DFT results

1. Ba₂BiO₆Sc (Fm-3m, No. 225): GW (G₀W₀@r²SCAN) theoretical band gap 3.83 eV
2. Ge₃Si₄Sn (Pm, No. 6): PBEsol theoretical band gap 0.00 eV
3. Ac₂LaRb₃S₆ (C2/m, No. 12): HSE06 theoretical band gap 3.64 eV
4. Ge₄NaO₁₃Pr₃ (P-1, No. 2): HSE06 (remark: 4f levels left out) theoretical band gap 5.27 eV
5. IrNbZr₂ (Ama2, No. 40): r²SCAN+D3(BJ)-ATM theoretical band gap 0.00 eV
6. C5H3CdN5O2 (P21/c): r²SCAN+rVV10 theoretical band gap 2.54 eV
7. SSb (P2₁/c, No. 14): r²SCAN+rVV10 theoretical band gap 1.42 eV
8. B₂BaS₄ (Cccm, No. 66): HSE06 theoretical band gap 3.34 eV